Simulation summary

Formula; Space group; System; Theory; Remark; Result
monoclinic Ba3NF3; No. 11; Eu(Ba) defect, Wyckoff 2e, x = 0.08, y = 0.25, z = 0.37; r2SCAN with HSE06 band edges; -; "0–0 transition energy for hole capture starting from charge state 0 1.34 eV; classical energy barrier for hole capture by multiphonon emission at charge 0 0.22 eV"
rhombohedral ordered GeTe0.5Se0.5; No. 160; Te(Ge) defect, position 3a, x/a = 0, y/b = 0, z/c = 0.17; r2SCAN+rVV10 with HSE06 band edges; further charges may be stable; "0–0 transition energy for hole capture starting from charge state -1 0.28 eV; lattice reorganization energy λ (h⁺ capture, initial q = -1) 0.30 eV; average vibrational quantum for hole capture by a center of charge -1 11 meV; lower bound on the HR factor for hole capture at charge -1 27.0; classical energy barrier for hole capture by multiphonon emission at charge -1 0.00 eV"
barylite-1O (Be2BaSi2O7); -; V(Be) defect; r2SCAN with HSE06 band edges; further charges may be stable; "ZPL position for electron capture by a center of charge -1 5.39 eV; ⟨ħω⟩ (e⁻ capture, initial q = -1) 76 meV; free-to-bound emission peak (radiative electron capture, initial q = -1) 4.29 eV"
rosiaite-type calcium metaantimonate; -; V(O) defect; r2SCAN with HSE06 band edges; -; "ZPL position for electron capture by a center of charge +2 2.45 eV; relaxation energy for electron capture in charge state +2 1.39 eV; ⟨ħω⟩ (e⁻ capture, initial q = +2) 41 meV; lower bound on the Huang–Rhys factor S for electron capture in charge state +2 33.5; classical ΔEb for nonradiative electron capture at charge +2 0.20 eV; free-to-bound emission peak (radiative electron capture, initial q = +2) 1.06 eV"
monoclinic Ti7Zr5O24; No. 7; V(Zr) defect, position 2a, x/a = 0.78, y/b = 0.25, z/c = 0.72; r2SCAN with HSE06 band edges; -; "ZPL position for electron capture by a center of charge -2 2.77 eV; classical ΔEb for nonradiative electron capture at charge -2 0.02 eV"
monoclinic Mo3Bi10O24; No. 5; V(O) defect, 4c (0.11, 0.76, 0.42); r2SCAN with HSE06 band edges; further charges may be stable; "0–0 transition energy for hole capture starting from charge state +1 2.77 eV; lattice reorganization energy λ (h⁺ capture, initial q = +1) 0.89 eV; average vibrational quantum for hole capture by a center of charge +1 70 meV; classical energy barrier for hole capture by multiphonon emission at charge +1 0.99 eV; peak emission energy Eem for hole capture at charge +1 (if radiative) 1.88 eV; emission linewidth at 300 K for hole capture by the +1 charge state 0.63 eV"
orthorhombic ordered Cd0.5Zn0.5S; No. 33; V(S) defect, position 4a, x/a = 0.1, y/b = 0.14, z/c = 0.61; r2SCAN with HSE06 band edges; further charges may be stable; "ZPL position for electron capture by a center of charge +1 1.66 eV; relaxation energy for electron capture in charge state +1 0.94 eV; ⟨ħω⟩ (e⁻ capture, initial q = +1) 16 meV; lower bound on the Huang–Rhys factor S for electron capture in charge state +1 58.7; classical ΔEb for nonradiative electron capture at charge +1 0.14 eV; free-to-bound emission peak (radiative electron capture, initial q = +1) 0.72 eV"
Ba3Al(BO3)3; R-3; Be on B's site; r2SCAN with HSE06 band edges; -; "ZPL position for electron capture by a center of charge 0 4.93 eV; relaxation energy for electron capture in charge state 0 1.38 eV; ⟨ħω⟩ (e⁻ capture, initial q = 0) 67 meV; lower bound on the Huang–Rhys factor S for electron capture in charge state 0 20.5; classical ΔEb for nonradiative electron capture at charge 0 2.30 eV; free-to-bound emission peak (radiative electron capture, initial q = 0) 3.56 eV"
hexagonal CuLa3GeS7; No. 173; Mg(La) defect; r2SCAN with HSE06 band edges; further charges may be stable; "ZPL position for electron capture by a center of charge 0 2.08 eV; relaxation energy for electron capture in charge state 0 0.49 eV; ⟨ħω⟩ (e⁻ capture, initial q = 0) 18 meV; lower bound on the Huang–Rhys factor S for electron capture in charge state 0 28.2; classical ΔEb for nonradiative electron capture at charge 0 1.27 eV; free-to-bound emission peak (radiative electron capture, initial q = 0) 1.58 eV"
monoclinic Y4Al2O9; -; V(O) defect, Wyckoff 4e, x = 0.32, y = 0.72, z = 0.38; r2SCAN with HSE06 band edges; further charges may be stable; "0–0 transition energy for hole capture starting from charge state 0 3.48 eV; lattice reorganization energy λ (h⁺ capture, initial q = 0) 1.53 eV; average vibrational quantum for hole capture by a center of charge 0 62 meV; classical energy barrier for hole capture by multiphonon emission at charge 0 0.62 eV; peak emission energy Eem for hole capture at charge 0 (if radiative) 1.95 eV; emission linewidth at 300 K for hole capture by the 0 charge state 0.79 eV"
monoclinic Ga2Cu2TeS3; No. 5; substitutional vanadium on the copper site; r2SCAN with HSE06 band edges; -; "0–0 transition energy for hole capture starting from charge state -1 1.19 eV; lattice reorganization energy λ (h⁺ capture, initial q = -1) 0.29 eV; average vibrational quantum for hole capture by a center of charge -1 25 meV; classical energy barrier for hole capture by multiphonon emission at charge -1 0.70 eV; peak emission energy Eem for hole capture at charge -1 (if radiative) 0.90 eV; emission linewidth at 300 K for hole capture by the -1 charge state 0.30 eV"
SrSeO3; P21/c; La on Sr's site; r2SCAN+rVV10 with HSE06 band edges; -; "0–0 transition energy for hole capture starting from charge state -3 3.75 eV; lattice reorganization energy λ (h⁺ capture, initial q = -3) 1.40 eV; average vibrational quantum for hole capture by a center of charge -3 23 meV; classical energy barrier for hole capture by multiphonon emission at charge -3 0.98 eV; peak emission energy Eem for hole capture at charge -3 (if radiative) 2.35 eV; emission linewidth at 300 K for hole capture by the -3 charge state 0.66 eV"
Sc(TeO3)F; Pnna; V on Sc's site, site 4d at 0.07 0.25 0.25; r2SCAN with HSE06 band edges; -; "ZPL position for electron capture by a center of charge +1 2.86 eV; relaxation energy for electron capture in charge state +1 1.23 eV; ⟨ħω⟩ (e⁻ capture, initial q = +1) 74 meV; lower bound on the Huang–Rhys factor S for electron capture in charge state +1 16.6; free-to-bound emission peak (radiative electron capture, initial q = +1) 1.63 eV"
rhombohedral ordered Mg0.8Hg0.2S; No. 160; N(S) defect, position 3a, x/a = 0, y/b = 0, z/c = 0.15; r2SCAN with HSE06 band edges; further charges may be stable; "ZPL position for electron capture by a center of charge 0 1.91 eV; relaxation energy for electron capture in charge state 0 0.66 eV; ⟨ħω⟩ (e⁻ capture, initial q = 0) 41 meV; lower bound on the Huang–Rhys factor S for electron capture in charge state 0 15.8; classical ΔEb for nonradiative electron capture at charge 0 0.60 eV; free-to-bound emission peak (radiative electron capture, initial q = 0) 1.25 eV"
wadsleyite (dimagnesium silicate); No. 74; Mg(Si) defect; r2SCAN with HSE06 band edges; further charges may be stable; "ZPL position for electron capture by a center of charge -1 3.79 eV; relaxation energy for electron capture in charge state -1 1.35 eV; ⟨ħω⟩ (e⁻ capture, initial q = -1) 72 meV; lower bound on the Huang–Rhys factor S for electron capture in charge state -1 18.7; classical ΔEb for nonradiative electron capture at charge -1 1.10 eV; free-to-bound emission peak (radiative electron capture, initial q = -1) 2.44 eV"
zinc-blende ZnS; F-43m; interstitial S; HSE06; -; "ZPL position for electron capture by a center of charge +1 2.76 eV; relaxation energy for electron capture in charge state +1 0.48 eV; ⟨ħω⟩ (e⁻ capture, initial q = +1) 40 meV; lower bound on the Huang–Rhys factor S for electron capture in charge state +1 12.0; classical ΔEb for nonradiative electron capture at charge +1 2.71 eV; free-to-bound emission peak (radiative electron capture, initial q = +1) 2.28 eV"
cubic gallium monophosphide; -; P(Ga) defect; DD-RSH-CAM; -; "ZPL position for electron capture by a center of charge +2 1.22 eV; relaxation energy for electron capture in charge state +2 0.30 eV; ⟨ħω⟩ (e⁻ capture, initial q = +2) 34 meV; lower bound on the Huang–Rhys factor S for electron capture in charge state +2 8.9; classical ΔEb for nonradiative electron capture at charge +2 0.72 eV; free-to-bound emission peak (radiative electron capture, initial q = +2) 0.92 eV"
Ti3Sn7O20; Cmmm; Sb on Sn's site, site 4l at 0 0.5 0.1; r2SCAN with HSE06 band edges; -; "0–0 transition energy for hole capture starting from charge state 0 3.10 eV; lattice reorganization energy λ (h⁺ capture, initial q = 0) 0.65 eV; average vibrational quantum for hole capture by a center of charge 0 80 meV; lower bound on the HR factor for hole capture at charge 0 8.2; classical energy barrier for hole capture by multiphonon emission at charge 0 2.29 eV; peak emission energy Eem for hole capture at charge 0 (if radiative) 2.45 eV"
orthorhombic NbAgRb2S4; No. 70; Ba(Rb) defect; r2SCAN+rVV10 with HSE06 band edges; further charges may be stable; "0–0 transition energy for hole capture starting from charge state 0 2.29 eV; lattice reorganization energy λ (h⁺ capture, initial q = 0) 0.32 eV; average vibrational quantum for hole capture by a center of charge 0 34 meV; lower bound on the HR factor for hole capture at charge 0 9.4; classical energy barrier for hole capture by multiphonon emission at charge 0 3.01 eV; peak emission energy Eem for hole capture at charge 0 (if radiative) 1.97 eV"
monoclinic Ga2InTe3; No. 12; F(Te) defect, atomic position 4i: 0.47, 0, 0.68; r2SCAN+rVV10 with HSE06 band edges; further charges may be stable; "ZPL position for electron capture by a center of charge +1 0.98 eV; relaxation energy for electron capture in charge state +1 0.50 eV; ⟨ħω⟩ (e⁻ capture, initial q = +1) 10 meV; lower bound on the Huang–Rhys factor S for electron capture in charge state +1 48.0; classical ΔEb for nonradiative electron capture at charge +1 0.11 eV; free-to-bound emission peak (radiative electron capture, initial q = +1) 0.48 eV"
orthorhombic VZn2N3; No. 36; C(N) defect, position 4a, x/a = 0, y/b = 0.35, z/c = 0.85; r2SCAN with HSE06 band edges; -; "ZPL position for electron capture by a center of charge 0 1.41 eV; relaxation energy for electron capture in charge state 0 0.22 eV; ⟨ħω⟩ (e⁻ capture, initial q = 0) 65 meV; free-to-bound emission peak (radiative electron capture, initial q = 0) 1.19 eV"
monoclinic TiSi2O6; No. 15; Mn(Ti) defect; r2SCAN with HSE06 band edges; further charges may be stable; "0–0 transition energy for hole capture starting from charge state -1 3.29 eV; lattice reorganization energy λ (h⁺ capture, initial q = -1) 1.12 eV; average vibrational quantum for hole capture by a center of charge -1 76 meV; lower bound on the HR factor for hole capture at charge -1 14.8; peak emission energy Eem for hole capture at charge -1 (if radiative) 2.17 eV"
wurtzite AlN; P63mc; Pd on Al's site; HSE06; -; "ZPL position for electron capture by a center of charge 0 3.09 eV; relaxation energy for electron capture in charge state 0 0.57 eV; ⟨ħω⟩ (e⁻ capture, initial q = 0) 85 meV; lower bound on the Huang–Rhys factor S for electron capture in charge state 0 6.7; classical ΔEb for nonradiative electron capture at charge 0 2.79 eV; free-to-bound emission peak (radiative electron capture, initial q = 0) 2.52 eV"
monoclinic ZrK2Ge2O7; No. 15; Zr(K) defect; r2SCAN with HSE06 band edges; -; "0–0 transition energy for hole capture starting from charge state -3 4.31 eV; lattice reorganization energy λ (h⁺ capture, initial q = -3) 1.33 eV; average vibrational quantum for hole capture by a center of charge -3 39 meV; lower bound on the HR factor for hole capture at charge -3 34.0; classical energy barrier for hole capture by multiphonon emission at charge -3 1.67 eV; peak emission energy Eem for hole capture at charge -3 (if radiative) 2.98 eV"
AgGeSbO5; C2/c; Al on Ge's site; r2SCAN with HSE06 band edges; further charges may be stable; "ZPL position for electron capture by a center of charge 0 0.99 eV; relaxation energy for electron capture in charge state 0 0.75 eV; ⟨ħω⟩ (e⁻ capture, initial q = 0) 58 meV; lower bound on the Huang–Rhys factor S for electron capture in charge state 0 13.1; classical ΔEb for nonradiative electron capture at charge 0 0.02 eV"
α-Bi2O5Se; No. 39; Sn(Bi) defect, 4c (0.38, 0.25, 0.47); r2SCAN+rVV10 with HSE06 band edges; -; "ZPL position for electron capture by a center of charge 0 2.34 eV; relaxation energy for electron capture in charge state 0 1.22 eV; ⟨ħω⟩ (e⁻ capture, initial q = 0) 46 meV; lower bound on the Huang–Rhys factor S for electron capture in charge state 0 26.6; classical ΔEb for nonradiative electron capture at charge 0 0.26 eV; free-to-bound emission peak (radiative electron capture, initial q = 0) 1.12 eV"
tetragonal ordered Mg0.2Cd0.8Te; No. 119; Te(Cd) defect, Wyckoff 4e, x = 0, y = 0, z = 0.4; r2SCAN+rVV10 with HSE06 band edges; further charges may be stable; "0–0 transition energy for hole capture starting from charge state -2 1.29 eV; lattice reorganization energy λ (h⁺ capture, initial q = -2) 0.33 eV; average vibrational quantum for hole capture by a center of charge -2 15 meV; classical energy barrier for hole capture by multiphonon emission at charge -2 0.70 eV; peak emission energy Eem for hole capture at charge -2 (if radiative) 0.96 eV; emission linewidth at 300 K for hole capture by the -2 charge state 0.31 eV"
beta-silver vanadium trioxide; No. 8; Sr(Ag) defect, position 2a, x/a = 0.3, y/b = 0, z/c = 0.91; r2SCAN with HSE06 band edges; further charges may be stable; "0–0 transition energy for hole capture starting from charge state 0 2.45 eV; lattice reorganization energy λ (h⁺ capture, initial q = 0) 0.31 eV; average vibrational quantum for hole capture by a center of charge 0 75 meV; lower bound on the HR factor for hole capture at charge 0 4.2; classical energy barrier for hole capture by multiphonon emission at charge 0 3.64 eV; peak emission energy Eem for hole capture at charge 0 (if radiative) 2.14 eV"
monoclinic CuSi2P3; No. 9; substitutional vanadium on the copper site; r2SCAN with HSE06 band edges; -; "0–0 transition energy for hole capture starting from charge state 0 0.77 eV; lattice reorganization energy λ (h⁺ capture, initial q = 0) 0.08 eV; peak emission energy Eem for hole capture at charge 0 (if radiative) 0.69 eV; emission linewidth at 300 K for hole capture by the 0 charge state 0.15 eV"
orthorhombic magnesium silicon nitride; No. 33; Si(Mg) defect; r2SCAN with HSE06 band edges; -; "0–0 transition energy for hole capture starting from charge state 0 3.67 eV; lattice reorganization energy λ (h⁺ capture, initial q = 0) 1.46 eV; average vibrational quantum for hole capture by a center of charge 0 57 meV; lower bound on the HR factor for hole capture at charge 0 25.9; classical energy barrier for hole capture by multiphonon emission at charge 0 0.83 eV; peak emission energy Eem for hole capture at charge 0 (if radiative) 2.21 eV"
Ca2HfO4; Pbam; O vacancy, site 4g at 0.23 0.04 0; r2SCAN with HSE06 band edges; further charges may be stable; "0–0 transition energy for hole capture starting from charge state +1 3.11 eV; average vibrational quantum for hole capture by a center of charge +1 48 meV; peak emission energy Eem for hole capture at charge +1 (if radiative) 1.93 eV"
GaSe; P-6m2; I on Se's site, site 2g at 0 0 0.35; r2SCAN+rVV10 with HSE06 band edges; -; "0–0 transition energy for hole capture starting from charge state 0 1.27 eV; lattice reorganization energy λ (h⁺ capture, initial q = 0) 0.71 eV; average vibrational quantum for hole capture by a center of charge 0 15 meV; lower bound on the HR factor for hole capture at charge 0 47.5; classical energy barrier for hole capture by multiphonon emission at charge 0 0.11 eV; peak emission energy Eem for hole capture at charge 0 (if radiative) 0.56 eV"